Calculated properties

Within PET-OMat-S (machine-learned potential), AlLuO3 [Imma] is found to have a volume of the unit cell (Z = 4) of 202.2 Å³ and a volume per atom of 10.11 Å³. cubic Laves phase Al2Y was studied in DFT-PBE, where its conventional cell volume (Z = 8) equals 488.3 Å³. Within r²SCAN+D3(BJ), LiTlCl4 [C2/m] is found to have a volume of the conventional unit cell of 287.4 Å³ and a number of atoms in the cell of 12. Ru2Sc [P63/mmc] was studied in SCAN, where its cell volume (12 atoms) equals 191.8 Å³. Within DFT-r2SCAN, Ag3CsF6 [P1] is found to have a volume of the conventional unit cell of 169.8 Å³, a number of formula units Z of 1 and a volume per atom of 16.98 Å³. Ge5Si3 [P3m1] was studied in MACE-MPA-0 (machine-learned potential), where its cell volume V equals 355.9 Å³ and its number of formula units Z equals 2. Mg3Au [P63/mmc] was studied in EAM (force field), where its unit-cell volume (Z = 2) equals 181.7 Å³. Within DFT-r2SCAN, delta-MoN [P63mc] is found to have a cell volume (16 atoms) of 160.6 Å³. cubic FeCsO2 was studied in r²SCAN+rVV10, where its unit-cell volume equals 603.8 Å³ and its number of formula units Z equals 8. Within DFT-r2SCAN, NiIr7 [Fm-3m] is found to have a cell volume (32 atoms) of 447.4 Å³. Within DFT-r2SCAN, CaCu5-type LaCo5 [P6/mmm] is found to have a cell volume V of 88.26 Å³ and a number of formula units Z of 1. Within DFT-r2SCAN, AlNi8Ge2 [Immm] is found to have a unit cell volume of 254.1 Å³, a number of atoms in the cell of 22 and a volume per atom of 11.55 Å³. Zn3Hg2S3Te2 [Cm] was studied in DFT-PBEsol, where its unit cell volume equals 495.8 Å³ and its number of formula units Z equals 2. Within DFT-PBE, Ni2ReNbB2 [Pmc21] is found to have a unit cell volume of 126.8 Å³ and a number of formula units Z of 2. Within DFT-PBE, NaAg3Li4S4 [P-43m] is found to have a unit-cell volume of 222.3 Å³, a number of formula units Z of 1 and a volume per atom of 18.52 Å³. Within DFT-PBEsol, cubic AlPt3 is found to have a volume of the conventional unit cell (4 atoms) of 58.14 Å³.